Ta4AlSn [I422, No. 97]
functional: HSE
volume of the conventional unit cell (12 atoms): 218.0 Å³

In2AlP2As [P-3m1, No. 164]
functional: MS0
volume of the conventional unit cell: 118.5 Å³
number of atoms in the cell: 6

Cs3Bi2Br9 perovskite
functional: r²SCAN
unit-cell volume: 555.7 Å³
number of atoms in the cell: 14
volume per atom: 39.69 Å³

SrTiPt2Ga [I-4m2, No. 119]
functional: GGA-PBEsol
unit-cell volume: 196.5 Å³
number of formula units Z: 2

antifluorite Li2Te [Fm-3m, No. 225]
functional: r2SCAN+rVV10
cell volume: 270.3 Å³
number of formula units Z: 4
volume per atom: 22.52 Å³

InGa3Al2P6 [P3m1]
functional: r²SCAN
unit cell volume (12 atoms): 254.2 Å³

CrMn2Br6 [C2/m, No. 12]
functional: rev-vdW-DF2
unit cell volume: 473.9 Å³
number of atoms in the cell: 18

TaZrS4 [P2/m, No. 10]
functional: PBE+D3(BJ)
cell volume V: 119.1 Å³
number of formula units Z: 1

SrLaRu2Sn2 [P4mm, No. 99]
functional: GGA-PBEsol
unit cell volume: 149.5 Å³
number of formula units Z: 1

CsClF [I4/mmm, No. 139]
functional: SevenNet-0 (machine-learned potential)
conventional cell volume (12 atoms): 361.2 Å³
volume per atom: 30.10 Å³

TiV2NbO8 [Cmmm, No. 65]
functional: GGA-PBEsol
cell volume V (Z = 2): 249.8 Å³

Mo [Im-3m]
functional: AM05
conventional cell volume: 30.53 Å³
number of atoms in the cell: 2

BaCaTe2 [I41/amd, No. 141]
functional: r2SCAN+rVV10
unit-cell volume: 605.9 Å³
number of atoms in the cell: 16

Cs3Nb2AsSe11 [Cc, No. 9]
functional: GGA-PBEsol
unit-cell volume (68 atoms): 2093 Å³

Sr3PbS4 [R-3m, No. 166]
functional: r²SCAN
cell volume (hexagonal axes, 24 atoms): 658.1 Å³

Ge4SSeTe2 [C2/m, No. 12]
functional: PET-OMat-S (machine-learned potential)
volume of the conventional unit cell: 387.8 Å³
number of atoms in the cell: 16